First-principles data

Cd5Se4S [Cmc21, orthorhombic] by r2SCAN+rVV10 → magnetic moment per formula unit 0.00 μB